Simulation summary

| formula | symmetry | method | result |
|---|---|---|---|
| gadolinium palladium aluminum germanide (Gd$_3$PdAl$_3$Ge$_2$) | P$\bar{6}$2m | r²SCAN | energy above the hull (EAH) 0.0 meV atom⁻¹; cohesive energy 4.69 eV per atom; total DOS at the Fermi energy 0.37 per eV per atom; unenhanced Sommerfeld coefficient γ 7.74 mJ/(mol K²); mass density 7.32 g/cm3 |
| intermetallic MnNi$_3$ | C2/m | r²SCAN | energy above the hull (EAH) 108 meV atom⁻¹; cohesive energy 4.39 eV per atom; total DOS at the Fermi energy 0.76 per eV per atom; unenhanced Sommerfeld coefficient γ 7.16 mJ/(mol K²); mass density 8.47 g/cm3 |
| CaNiPdGa2 | I-4m2 | r²SCAN | energy above the hull (EAH) 64 meV atom⁻¹; cohesive energy 3.88 eV per atom; total DOS at the Fermi energy 0.52 per eV per atom; unenhanced Sommerfeld coefficient γ 6.10 mJ/(mol K²); mass density 6.50 g/cm3 |
| Nb4CuInC2 | P-6m2 | r²SCAN | energy above the hull (EAH) 87 meV atom⁻¹; cohesive energy 6.30 eV per atom; total DOS at the Fermi energy 0.43 per eV per atom; unenhanced Sommerfeld coefficient γ 8.00 mJ/(mol K²); mass density 8.03 g/cm3 |
| Sc$_2$PS | R$\bar{3}$m | r²SCAN | energy above the hull (EAH) 0.0 meV atom⁻¹; cohesive energy 5.56 eV per atom; total DOS at the Fermi energy 0.37 per eV per atom; unenhanced Sommerfeld coefficient γ 3.44 mJ/(mol K²); mass density 3.47 g/cm3 |
| intermetallic Y$_3$Mg$_3$CuAu$_2$ | P$\bar{6}$2m | r²SCAN | energy above the hull (EAH) 0.0 meV atom⁻¹; cohesive energy 3.71 eV per atom; total DOS at the Fermi energy 0.70 per eV per atom; unenhanced Sommerfeld coefficient γ 14.85 mJ/(mol K²); mass density 6.62 g/cm3; formation enthalpy with spin-orbit coupling -0.594 eV per atom |
| intermetallic Zr$_3$NiIr$_2$Zn$_3$ | P$\bar{6}$2m | r²SCAN | energy above the hull (EAH) 39 meV atom⁻¹; cohesive energy 5.14 eV per atom; total DOS at the Fermi energy 0.66 per eV per atom; unenhanced Sommerfeld coefficient γ 13.95 mJ/(mol K²); mass density 10.2 g/cm3; formation enthalpy with spin-orbit coupling -0.650 eV per atom |
| HfPd5Zn4 | P4/mmm | r²SCAN | energy above the hull (EAH) 39 meV atom⁻¹; cohesive energy 3.87 eV per atom; total DOS at the Fermi energy 0.41 per eV per atom; unenhanced Sommerfeld coefficient γ 9.6 mJ/(mol K²); mass density 10.98 g/cm3; formation enthalpy with spin-orbit coupling -0.596 eV per atom |